Calculations on Hf4Mo (space group I4/m) with MACE-MPA-0 (machine-learned potential) yield a unit cell volume of 209.0 Å³ and a number of formula units Z of 2.

Calculations on Mg3HfBe2B26 (space group P-1) with r2SCAN+rVV10 yield a unit cell volume (32 atoms) of 262.7 Å³.

Calculations on Ca2SnO4 (space group No. 55) with DFT (PBEsol) yield a unit cell volume of 180.7 Å³ and a number of formula units Z of 2.

With SCAN+rVV10, we obtain for VMnZn (space group I4mm) a unit cell volume (Z = 2) of 73.60 Å³.

Calculations on CuIn15Si7O36(SO4) (space group No. 6) with r2SCANh yield a unit cell volume (64 atoms) of 912.0 Å³ and a volume per atom of 14.25 Å³.

With r2SCAN meta-GGA, we obtain for Y2NiB10 (space group No. 55) a unit cell volume of 253.5 Å³, a number of atoms in the cell of 26 and a volume per atom of 9.750 Å³.

Calculations on Ca3Ag2F8 (space group No. 10) with DFT (PBEsol) yield a unit cell volume (Z = 1) of 231.6 Å³.

Calculations on PbGeSe2 (space group P4/nmm) with HSEsol yield a unit cell volume (8 atoms) of 202.1 Å³.

Calculations on PdCoFe4 (space group No. 123) with DFT (PBEsol) yield a unit cell volume of 71.01 Å³ and a number of formula units Z of 1.

Calculations on Sr2TiTaO6 (space group No. 225) with r2SCAN+rVV10 yield a unit cell volume of 498.4 Å³, a number of atoms in the cell of 40 and a volume per atom of 12.46 Å³.

Calculations on NbWO5 (space group No. 107) with DFT (PBEsol) yield a unit cell volume (Z = 2) of 256.4 Å³ and a volume per atom of 18.32 Å³.

With HISS, we obtain for TaNbCN (space group R3m) a unit cell volume (hexagonal axes, Z = 3) of 129.3 Å³.

Calculations on Pd7Ge2Si2 (space group P3m1) with r2SCAN meta-GGA yield a unit cell volume (11 atoms) of 175.6 Å³.

Calculations on WMoS3Se (space group No. 8) with PBE+D3(BJ) yield a unit cell volume (12 atoms) of 215.3 Å³.

Calculations on K2S (space group Pnma) with r2SCAN meta-GGA yield a unit cell volume (12 atoms) of 367.0 Å³.

With DFT (PBE), we obtain for spinel CdAl2O4 (space group No. 227) a unit cell volume (Z = 8) of 608.8 Å³ and a volume per atom of 10.87 Å³.

Calculations on SrPbTi2O6 (space group I-42m) with r2SCAN meta-GGA yield a unit cell volume of 241.0 Å³ and a number of formula units Z of 2.

Calculations on Pt4Pd3Si (space group No. 139) with r2SCAN meta-GGA yield a unit cell volume (Z = 2) of 235.4 Å³ and a volume per atom of 14.71 Å³.

With PET-OMat-S+D3(BJ) (machine-learned potential), we obtain for Ga2AsSb (space group No. 156) a unit cell volume of 103.6 Å³ and a number of atoms in the cell of 4.

Calculations on BiAl2Te2 (space group P-3m1) with r2SCAN+D4 yield a unit cell volume (Z = 2) of 334.1 Å³.

Calculations on ScRu4Sn3 (space group Im-3m) with r2SCAN meta-GGA yield a unit cell volume of 259.4 Å³ and a number of formula units Z of 2.

With r2SCAN meta-GGA, we obtain for Ta3AlB8 (space group No. 191) a unit cell volume (12 atoms) of 108.2 Å³.

Calculations on cubic perovskite CsCaBr3 with revTPSS yield a unit cell volume of 188.4 Å³ and a number of atoms in the cell of 5.

With r2SCAN meta-GGA, we obtain for Ni2Ir3TaO12 (space group No. 65) a unit cell volume of 384.1 Å³, a number of formula units Z of 2 and a volume per atom of 10.67 Å³.